First-principles data

IrNi<sub>7</sub> (Fm-3m, cubic) by MACE-MPA-0 (machine-learned potential) → lowest optical phonon at the zone centre (negative if imaginary) 103.3 cm⁻¹